DFT results

1. MgIn2Ga6 (P6/mmm): r2SCAN In 5s PDOS per atom integrated over occupied states 1.1, centre of gravity of the occupied In 5s states with respect to the Fermi energy -5.18 eV, In 5p PDOS per atom integrated over occupied states 1.8, centre of gravity of the occupied In 5p states with respect to the Fermi energy -3.92 eV, Ga 4s PDOS per atom integrated over occupied states 1.3, centre of gravity of the occupied Ga 4s states with respect to the Fermi energy -5.57 eV